{"formula": "Pd13Te2", "sg": "P-1, #2", "xc": "r²SCAN", "DOS(EF) [per eV per atom]": 0.66}